DFT results

formula; symmetry; method; result
AlHf3N; Cmcm; GGA-PBEsol; volume of the unit cell (Z = 4) 327.0 Å³
Al5Co4Pd; P4/mmm; MACE-MPA-0 (machine-learned potential); unit cell volume (Z = 1) 121.3 Å³
GePt4Sn; P-6m2; r²SCAN; "unit cell volume 97.88 Å³; number of formula units Z 1"
La6Mg2P3S4; R-3m; r2SCAN+rVV10; cell volume V (hexagonal axes, Z = 3) 1104 Å³
AlZr5; Cmmm; PET-MAD-S 1.6 (machine-learned potential); volume of the unit cell (Z = 2) 263.8 Å³
ordered TiS0.5Se1.5; P3m1; rev-vdW-DF2; cell volume (6 atoms) 127.6 Å³
BaInO; Pmma; r²SCAN; volume of the unit cell (Z = 6) 416.3 Å³
NaAgF2; P3m1; r²SCAN; "unit cell volume 158.7 Å³; number of formula units Z 3"
MnSiZr; Pnma; r²SCAN; unit-cell volume (Z = 4) 194.8 Å³
vanadyl arsenate; Pmn21; MACE-MPA-0+D3(BJ) (machine-learned potential); unit cell volume (14 atoms) 183.6 Å³
Be3CdS2Te2; Pm; r²SCAN; "volume of the conventional unit cell 168.7 Å³; number of formula units Z 1"
β-AgI; P63mc; r2SCAN+rVV10; unit cell volume (4 atoms) 138.4 Å³